## orthorhombic YFe2Ga (Pmma)
DFT-r2SCAN results
ρ: 6.55 g/cm3
energy relative to competing phases: 87 meV/atom
E_coh: 4.37 eV/atom
DOS at E_F: 0.53 per eV per atom

## loellingite FeAs2(010)/wurtzite-stannite Cu2MgSiS4(110) stack
r2SCAN+rVV10 with HSE06 band edges results
valence band step from Cu2MgSiS4 to FeAs2: 0.04 eV
conduction band step from Cu2MgSiS4 to FeAs2: -1.74 eV

## orthorhombic Cu8Au4Ga (Pmm2)
DFT-r2SCAN results
Fermi-level density of states g(E_F) in the presence of SOC: 0.26 per eV per atom

## triclinic Y3AgO6 (P-1)
DFT-r2SCAN results
atomic volume: 13.5 Å³ per atom

## orthorhombic FeZn2 (Cmcm)
DFT-r2SCAN results
smallest iron–iron separation d_min: 2.52 angstrom
minimum Fe–Zn interatomic distance: 2.58 angstrom
smallest zinc–zinc separation d_min: 2.59 angstrom

## CsAg3Se2 (C2/m)
r2SCAN+rVV10 results
mean atoms-in-molecules (AIM) basin volume for Cs: 36.8 Å3
mean atoms-in-molecules (AIM) basin volume for Ag: 19.4 Å3
mean atoms-in-molecules (AIM) basin volume for Se: 29.2 Å3

## CoGa (P213)
DFT-HSE06 results
remark: doubtful: the run may have ended in a false, metastable or unconverged electronic or spin state
lowest optical-branch frequency at the BZ center (negative for an imaginary mode): -506.8 cm⁻¹

## triclinic AgMoBrCl6 (P1)
r2SCAN+rVV10 shifted to the HSE06 gap results
refractive index extrapolated to infinite wavelength: 3.30
high-frequency dielectric constant: 10.9
optical birefringence (λ → ∞): 0.776
birefringence at 589 nm: 2.379
direct optical absorption onset E_onset at 1 μm⁻¹: 0.90 eV